Calculations on MgSiO3 (space group Ibam) with PBE+D3(BJ) yield a unit-cell volume (Z = 8) of 564.3 Å³.
Calculations on Mg5Y (space group Cmmm) with DFT-LDA yield a unit-cell volume of 276.3 Å³ and a number of atoms in the cell of 12.
Calculations on Al2TeSe (space group No. 160) with PBE+D3(BJ) yield a unit-cell volume (hexagonal axes, 12 atoms) of 329.5 Å³.
Calculations on CsRbAu2H6 (space group No. 119) with optPBE-vdW yield a volume of the conventional unit cell of 362.4 Å³ and a number of formula units Z of 2.
With r2SCAN meta-GGA, we obtain for Gd3Si6N11 (space group P4bm) a volume of the conventional unit cell (Z = 2) of 481.2 Å³.
Calculations on Ti4RhAl7 (space group No. 47) with DFT (PBE) yield a cell volume (Z = 1) of 188.2 Å³.
With DFT (PBE), we obtain for Ga3AlAs4 (space group No. 115) a unit cell volume of 189.5 Å³ and a number of atoms in the cell of 8.
With r2SCAN meta-GGA, we obtain for CaU3P4 (space group No. 65) a conventional cell volume (16 atoms) of 376.8 Å³ and a volume per atom of 23.55 Å³.
With PBE+D3(BJ), we obtain for Cd2Zn6SeS5Te2 (space group Cmm2) a volume of the conventional unit cell of 752.1 Å³ and a number of formula units Z of 2.
Calculations on YPt2Al (space group No. 62) with r2SCAN meta-GGA yield a volume of the unit cell (Z = 4) of 290.9 Å³ and a volume per atom of 18.18 Å³.
Calculations on CsIF (space group No. 139) with DFT (PBEsol) yield a unit cell volume of 398.9 Å³, a number of atoms in the cell of 12 and a volume per atom of 33.24 Å³.
With PBE+U, we obtain for LuAgMnO4 (space group No. 57) a volume of the unit cell (28 atoms) of 364.3 Å³ and a volume per atom of 13.01 Å³.
With DFT (PBE), we obtain for LuRu (space group No. 221) a volume of the conventional unit cell of 37.20 Å³ and a number of formula units Z of 1.
With r²SCAN+D4, we obtain for S4N2 (space group No. 102) a unit cell volume of 474.5 Å³ and a number of atoms in the cell of 24.
Calculations on LiMn2F5 (space group Cmcm) with r²SCAN+U yield a volume of the unit cell of 432.6 Å³ and a number of formula units Z of 4.
Calculations on Rh8Sn (space group No. 139) with r2SCAN meta-GGA yield a unit cell volume (18 atoms) of 258.7 Å³.